DFT results

BaCa3O4 in No. 221 | HSE06 | computed band gap 3.9 eV
PbGa2NpCl8 in No. 10 | HSE06 | computed band gap 2.0 eV
LaY2Au in No. 62 | r²SCAN | computed band gap 0.0 eV
IrSiTe in P21/c, (100) surface, 5.8 Å film | HSEsol | computed band gap 0.6 eV
Ti2Se in No. 12, (110) surface plane, t_film = 9.8 Å | HISS | computed band gap 0.0 eV
AlInN2 in No. 31 | HSE06 | computed band gap 2.2 eV; vs experimental value: Al0.5In0.5N (alloy, wurtzite, P63mc): optical gap 2.56 eV (film, sputtered on sapphire, degenerate n-type 10^20-10^21 cm-3, Burstein-Moss shifted)
LaPuN2I in No. 11 | HSE06 | computed band gap 2.0 eV
Sr3SiO5 (tristrontium silicate) in No. 140 | HSE06 | computed band gap 5.6 eV